First-principles data

DFT-r2SCAN run on Cu2InSn (Pmm2) finished: electrons per atom (filled shells, Cu 3d) = 9.7, band centre from the Fermi level (filled shells, Cu 3d) = -3.66 eV, electrons per atom (filled shells, In 5s) = 1.2, band centre from the Fermi level (filled shells, In 5s) = -6.02 eV, electrons per atom (filled shells, In 5p) = 2.3, band centre from the Fermi level (filled shells, In 5p) = -3.67 eV
DFT-r2SCAN run on SnZrSr2O6 (P2_1/c, #14) finished: energy above hull = 0.0 meV/atom, cohesive energy = 6.01 eV/atom, density = 5.89 g/cm³, formation energy with spin-orbit coupling = -3.050 eV/atom
r2SCANh run on VLuO3 perovskite finished: magnetisation = 0.43 T, lead of parallel spins over the best other order = 4 meV per magnetic atom
DFT-r2SCAN run on ZnIr2Fe (P4/mmm, #123) finished: magnetisation = 0.96 T, spin polarisation at Fermi level = 46 %
DFT-HSE06 run on CHCl3 (Pnma) finished: calculated band gap = 6.2 eV
DFT-r2SCAN run on ZrTi2Pd3 (P4/mmm) finished: electrons per atom (filled shells, Zr 4d) = 3.1, band centre from the Fermi level (filled shells, Zr 4d) = -1.94 eV, electrons per atom (filled shells, Ti 3d) = 2.8, band centre from the Fermi level (filled shells, Ti 3d) = -1.86 eV, electrons per atom (filled shells, Pd 4d) = 9.2, band centre from the Fermi level (filled shells, Pd 4d) = -3.79 eV
r2SCAN with spin–orbit coupling run on full-Heusler Rh2MnHf finished: spin magnetisation = 0.90 T
DFT-r2SCAN run on Sc4NiIr2 (R-3m) finished: reflectance (450 nm) = 37 %, reflectance (550 nm) = 44 %, reflectance (633 nm) = 55 %, reflectance (650 nm) = 56 %